Computed values

[r2SCAN+rVV10] potassium indium chloride K₄InCl₅ [C2/m, #12]: V/N = 30.6 Å³/atom
[r2SCAN with HSE06 band edges] LaSb₅O₁₂ [R3̄m, #166], vacancy on the La sublattice (VLa), in the growth limit that most favours this defect (remark: further charges may be stable): defect formation energy ΔH_D,q (q = 0, E_F = E_V) = 8.07 eV, defect formation energy ΔH_D,q (q = -1, E_F = E_V) = 9.29 eV, defect formation energy ΔH_D,q (q = -3, E_F = E_V) = 10.00 eV
[DFT-r2SCAN] H as an interstitial at the interface of Al(001) on Si(001), 1.69×10¹⁴ per cm² (remark: the contact is strongly strained; an idealized interface; this method failed its lab check): energy difference, interstitial in the Si interior minus principal interface site = 1.33 eV, ΔE (interface interstitial minus main interface site) = 0.00 eV, energy difference, interstitial in the Al interior minus principal interface site = 0.50 eV
[DFT-r2SCAN] Ca₂CoGa₆ intermetallic [P3̄m1, #164]: N(E_F) = 0.42 per eV per atom
[DFT-r2SCAN] GdTl₃ intermetallic [Pm3̄m, #221], (110) facet, outermost layer half a layer of Tl, subsurface GdTl: isotropic surface stress f (tensile positive) = 1.0 N/m
[DFT-r2SCAN] Sc₃RhPd₂ intermetallic [P4/mmm, #123]: C11 = 167 GPa, C12 = 114 GPa, C13 = 108 GPa, C33 = 176 GPa, C44 = 49.0 GPa, C66 = 46.2 GPa
[r2SCAN+rVV10] thallium neptunium plutonium telluride Tl₃NpPu₂Te₆ [C2/m, #12]: average electron effective mass = 13.00 m_e
[DFT-r2SCAN] Y₂PtSn intermetallic [P2₁/m, #11]: calculated band-gap energy (incl. SOC) = 0.00 eV
[r2SCAN+rVV10 with HSE06 band edges] cesium tin selenide CsSnSe₃ [P1̄, #2], As atom occupying a Se lattice site (AsSe), Wyckoff site 2i, x = 0.19, y = 0.62, z = 0.61: free-to-bound emission linewidth at 300 K (hole capture in charge state -1) = 0.33 eV
[DFT-r2SCAN] magnesium zirconium oxide MgZr₃O [Cmcm, #63]: mean Bader basin volume V_Bader of Mg = 7.3 Å3, mean Bader basin volume V_Bader of Zr = 24.9 Å3, mean Bader basin volume V_Bader of O = 10.5 Å3
[r2SCAN+U] ScCr(BO3)2 [R-3]: B_0 = 194 GPa
[r2SCAN+U] dysprosium cobalt oxide DyCoO₃ [Pnma, #62], at a temperature of 600 K: cubic anharmonic force as a percentage of the harmonic force at classical thermal displacements = 20, percentage contribution of four-phonon processes to the scattering of heat-carrying phonons = 9, percent of lattice heat conduction due to interband phonon tunneling = 11
[r2SCAN with HSE06 band edges] delafossite AgInO2 [R-3m], interstitial O (remark: further charges may be stable): free-to-bound emission linewidth at 300 K (hole capture in charge state 0) = 0.30 eV
[r2SCAN with spin–orbit coupling] Ag3PO4 [P-43n] (remark: The undoped crystal's own electrons and holes change the coefficient by 10 μV/K or more up to 10¹⁸ per cm³ at 600 K and up to 10²⁰ at 900 K, and the second set's often at heavier doping and lower temperature too. Those values, of which some even have their sign reversed, hang on the gap, and on giving electrons and holes the same relaxation time. r2SCAN usually makes a gap too narrow. HSE06 gives these bands a gap of 1.76 eV): intrinsic conductivity per unit relaxation time (σ/τ) at T = 300 K = 3.7e-05 ×10¹⁸ per Ω m s, intrinsic conductivity per unit relaxation time (σ/τ) at T = 600 K = 0.030 ×10¹⁸ per Ω m s, intrinsic conductivity per unit relaxation time (σ/τ) at T = 900 K = 0.36 ×10¹⁸ per Ω m s
[DFT-r2SCAN] LaMgCu₂Zn₂ intermetallic [P3̄m1, #164]: zinc electric field gradient (V_zz) = 4.38 ×10²¹ V/m², quadrupole asymmetry parameter for zinc = 0.00, Zn quadrupolar coupling constant C_Q (absolute value) = 12.9 MHz, highest-frequency Zn NQR line = 3.87 MHz
[r2SCAN+U] SrBiMnFeO6 [R3]: mean local plus induced spin moment per Mn atom = 3 Bohr magnetons, mean local plus induced spin moment per Fe atom = 5 Bohr magnetons
[r2SCAN+rVV10] NbAs₂(201̄) [C2/m] grown on NbP(001) [I4₁md]: minimum interfacial distance = 2.63 Å
[DFT-HSE06] thallium manganese titanium sulfide Tl₂MnTi₂S₆ [C2/m, #12]: calculated direct band gap = 1.34 eV, calculated band-gap energy (incl. SOC) = 1.12 eV
[DFT-r2SCAN] yttrium germanide YGe [I4₁/amd, #141]: real part of the relative permittivity at 633 nm = 7.4, optical dielectric constant (imaginary part, 633 nm) = 16
[DFT-r2SCAN] strontium aluminum tin silicide SrAl₂SnSi [P3m1, #156]: L* (CIELAB colour) = 74, CIELAB a* (+ red, − green) = 2, b* coordinate in CIELAB colour space = -7, chroma (C*_ab) = 7
[r2SCAN with spin–orbit coupling] C₆H₆KNaO₇ [P1̄, #2], negative charge carriers (e⁻) (remark: The electrons are so heavy that they may hop rather than move in bands, which the calculation assumes): highest power factor normalised by the relaxation time at 300 K = 2.9 ×10¹⁰ W/(m K² s), highest power factor normalised by the relaxation time at 600 K = 3.1 ×10¹⁰ W/(m K² s), highest power factor normalised by the relaxation time at 900 K = 3.6 ×10¹⁰ W/(m K² s)
[DFT-r2SCAN] Ca₆PdPt₂ intermetallic [Immm, #71]: ħω_p = 2.71 eV, root-mean-square Fermi velocity = 5.62 ×10⁵ m/s, ρ_0λ product = 38.5 ×10⁻¹⁶ Ω m², ω_p,min = 2.65 eV, maximum plasma energy ħω_p = 2.76 eV, product of resistivity and electron mean free path along the most favourable axis = 37.7 ×10⁻¹⁶ Ω m²
[MACE-MPA-0 (machine-learned potential)] YZr2Al6 [P6/mmm]: G_H = 71.96 GPa, Hill-averaged Young's modulus = 172.3 GPa, elastic stiffness coefficient c11 = 188.4 GPa, elastic stiffness coefficient c12 = 43.53 GPa, elastic stiffness coefficient c13 = 60.91 GPa, elastic stiffness coefficient c33 = 147.8 GPa
[r2SCAN+rVV10] Sr₆PS₂Br₃ [C2/m, #12]: worst-axis resistivity scaling figure of merit ρ_0 × λ = 29.6 ×10⁻¹⁶ Ω m²
[r2SCAN+rVV10] Pm-3m ScAl3(110) on R-3m SmSI(0001) (remark: this method failed a lab check: work of separation): W_sep = 0.34 J/m^2
[DFT-r2SCAN] BaLaMg₂ intermetallic [P4/mmm, #123] (remark: metallic, and in good metals electrons carry most of the heat): K/μ = 1.66, longitudinal speed of sound = 3.32 km/s, v_t = 1.92 km/s, Debye sound velocity v_D = 2.13 km/s, characteristic Debye temperature Θ = 191 K, minimum phonon thermal conductivity = 0.36 W/mK
[PET-MAD-S 1.6 (machine-learned potential)] Rb2Mg2PSb [P4mm]: E_form = -0.75 eV per atom
[r2SCAN+rVV10] AgC₆F₅ [Cmcm, #63]: mean onsite force constant of the silver atoms = 109 N/m, mean onsite force constant of the carbon atoms = 745 N/m, mean onsite force constant of the fluorine atoms = 261 N/m
[DFT-r2SCAN] Co2Al5 [P63/mmc]: root-mean-square displacement of Co along one axis at 298 K = 0.063 Å, root-mean-square displacement of Al along one axis at 298 K = 0.075 Å
[DFT-HSE06] BaCaBi intermetallic [P4/nmm, #129]: size of the largest magnetic moment inside any calcium atomic sphere = 0.18 Bohr magnetons, size of the largest magnetic moment inside any barium atomic sphere = 0.15 Bohr magnetons
[DFT (LDA)] Mg4HfSnO8 [F-43m]: calculated lowest direct bandgap = 2.618 eV
[r2SCAN+rVV10 with HSE06 band edges] CuScSb₂S₅ [Cmc2₁, #36], Te atom occupying a Sb lattice site (TeSb), 4a site (0, 0.41, 0.19), most favorable growth conditions for the defect: defect formation energy ΔH_D,q (q = +1, E_F = E_V) = 0.86 eV, defect formation energy ΔH_D,q (q = -1, E_F = E_V) = 2.75 eV